Q: What does HSE06 give for BaAu2Se2 [I41/amd]?
A: The theoretical band gap is 2.23 eV.

Q: What does r2SCAN+rVV10 give for Rb₂PbNp₂Se₆ [C2/m, monoclinic]?
A: The effective hole mass parallel to b is 3.0 m_e, the hole eff. mass (7° from a) is 7.2 m_e and the hole effective mass at 7° from the normal to the ab plane is 29 m_e.

Q: What does PBEsol give for MoAl5 [P6322]?
A: The D(E) averaged from about 0.4 eV below to about 0.4 eV above EF is 0.200 states/eV per atom, the shear modulus (VRH average) is 99.98 GPa, the Young's modulus (Voigt–Reuss–Hill average) is 237.6 GPa, the elastic stiffness constant C11 is 244.5 GPa, the elastic stiffness constant C12 is 64.93 GPa and the elastic stiffness constant C13 is 60.45 GPa.

Q: What does HSE06 give for FeCo₂S₄ [C2/m, monoclinic] (remark: doubtful: the cell isn't fully relaxed)?
A: The V/N is 15.5 Å3/atom.

Q: What does r2SCAN+rVV10 give for TaSe [R3̄m, rhombohedral]?
A: The Ta 5d PDOS at EF (states/eV/Ta atom) is 0.56 and the Se 4p PDOS at EF (states/eV/Se atom) is 0.095.

Q: What does r2SCAN give for a (0001) slab of HfMn₂ [P6₃/mmc, hexagonal] (terminated by a half layer of Mn over Hf)?
A: The shift of the outer Mn atoms toward the vacuum, relative to the slab midplane is -0.07 angstrom.

Task: estimate the r2SCAN+rVV10 result for LiCuPaTe₃ [Cmcm, orthorhombic].
Answer: principal component of the electric field gradient at the lithium site 0.109 ×10²¹ V/m², asymmetry parameter of the electric field gradient at Li 0.01, Li quadrupolar coupling magnitude 0.105 MHz, highest Li NQR frequency 0.053 MHz, principal component of the electric field gradient at the copper site -1.01 ×10²¹ V/m² and asymmetry parameter of the electric field gradient at Cu 0.76

Task: estimate the r2SCAN result for CdZn₂SSe₂ [Cm, monoclinic].
Answer: V/N 23.4 Å3/atom